CsCoNpS3 (Cmcm) / r2SCAN+rVV10 / electron density of states mass 3.3 m_e / effective density of conduction states at 300 K 1.5e+20 per cm³ / distance to the next conduction band of its spin 0.00 eV / hole mass 2.5 m_e / hole density of states mass 3.9 m_e / effective density of valence states at 300 K 1.9e+20 per cm³
Sn(NH2)2F2 (C2/m) / r2SCAN+rVV10 / electron density of states mass 0.43 m_e / effective density of conduction states at 300 K 7e+18 per cm³ / distance to the next conduction band 2.81 eV / hole mass 1.1 m_e / hole density of states mass 4.7 m_e / effective density of valence states at 300 K 2.6e+20 per cm³